Compound	Symmetry	Functional	Remark	Result
CaCuP	P63/mmc	SevenNet-l3i5 (machine-learned potential)	-	unit cell volume 111.5 Å³; number of formula units Z 2
Sn3Ge5	I-42m	vdW-DF3-opt2	-	unit cell volume 357.4 Å³; number of atoms in the cell 16
BiAuF6	Immm	PET-MAD-S 1.6 (machine-learned potential)	doubtful: it relaxed to a cell whose proportions differ from the given one's by over 8%	unit cell volume (16 atoms) 340.5 Å³
Ti2MnPtSb2	R3m	DFT-r2SCAN	-	unit cell volume (hexagonal axes, 18 atoms) 346.3 Å³
Sc3AlO6	R3	SevenNet-0 (machine-learned potential)	-	unit cell volume (hexagonal axes, Z = 3) 332.2 Å³; volume per atom 11.07 Å³
SrCaTeSe	Pmmn	r2SCAN+rVV10	-	unit cell volume (8 atoms) 249.1 Å³; volume per atom 31.14 Å³
AcAgOSe	P4/nmm	DFT (LDA)	-	unit cell volume 158.7 Å³; number of atoms in the cell 8
Nb4VCrMn6	I4/mmm	DFT-HSE06	-	unit cell volume (Z = 2) 315.3 Å³